Simulation summary

[MACE-MPA-0 (machine-learned potential)] Ge4 Si1 Sn1 (P3m1): unit cell volume = 147.9 Å³, number of atoms in the cell = 6
[WC] Cd3 Cl3 P1 (Pm): unit cell volume (7 atoms) = 195.3 Å³
[MACE-MPA-0 (machine-learned potential)] Cd4 Se3 Sn2 Te3 (Cm): unit cell volume (24 atoms) = 672.9 Å³
[DFT-r2SCAN] Ag2 Ca2 Cs1 F7 (I4/mmm): unit cell volume (24 atoms) = 419.5 Å³, volume per atom = 17.48 Å³
[MACE-MPA-0 (machine-learned potential)] Li2TaNbS6 (R3): unit cell volume (hexagonal axes) = 589.1 Å³, number of formula units Z = 3, volume per atom = 19.64 Å³
[r²SCAN+rVV10] Cd2 Li5 Sr3 (Cmmm): unit cell volume = 613.8 Å³, number of formula units Z = 2, volume per atom = 30.69 Å³
[DFT-PBEsol] Z-phase NbCrN: unit cell volume (Z = 2) = 65.31 Å³
[DFT-r2SCAN] B1 K1 O8 P2 Sr1 (Cc): unit cell volume = 710.8 Å³, number of atoms in the cell = 52
[DFT-PBEsol] Ge1 S1 Sr3 (Pm-3m): unit cell volume (5 atoms) = 169.7 Å³, volume per atom = 33.95 Å³
[DFT-r2SCAN] MgAlNS (P4/mmm): unit cell volume = 50.66 Å³, number of formula units Z = 1
[DFT-r2SCAN] Al1 Re2 Sb1 Y2 (Amm2): unit cell volume (Z = 2) = 252.2 Å³, volume per atom = 21.02 Å³
[DFT (LDA)] SrSnTe2 (R-3m): unit cell volume (hexagonal axes, 12 atoms) = 397.8 Å³, volume per atom = 33.15 Å³
[DFT-PBEsol] O1 Se1 Sn1 (P3_1): unit cell volume = 220.3 Å³, number of formula units Z = 3
[r²SCAN+rVV10] Pd1 Sn1 Zr1 (P6_3/mmc): unit cell volume = 114.7 Å³, number of atoms in the cell = 6, volume per atom = 19.12 Å³
[DFT-PBE] C2 Ti3 (R3m): unit cell volume (hexagonal axes) = 182.6 Å³, number of atoms in the cell = 15, volume per atom = 12.18 Å³
[r²SCAN+rVV10] Ce2 N2 Te1 (I4/mmm): unit cell volume = 201.3 Å³, number of atoms in the cell = 10
[GFN1-xTB (tight binding)] rhombohedral Bi2Se3: unit cell volume (hexagonal axes) = 385.1 Å³, number of formula units Z = 3, volume per atom = 25.67 Å³
[DFT-r2SCAN] Ti2TaZn6 (P6/mmm): unit cell volume (9 atoms) = 134.6 Å³
[vdW-DF-cx] rock-salt LaN: unit cell volume (Z = 4) = 145.5 Å³, volume per atom = 18.19 Å³
[MACE-MPA-0 (machine-learned potential)] Cu2AgAl (Fm-3m): unit cell volume = 226.0 Å³, number of formula units Z = 4
[SG4] Mg2Hg6SeSTe6 (Pm): unit cell volume = 510.9 Å³, number of atoms in the cell = 16
[DFT-r2SCAN] Pb5 S3 Se1 Te1 (Imm2): unit cell volume (20 atoms) = 577.2 Å³
[vdW-DF-C09] c-HfO2: unit cell volume (12 atoms) = 128.3 Å³, volume per atom = 10.69 Å³
[DFT (LDA)] YAgP (P-6m2): unit cell volume (Z = 1) = 56.47 Å³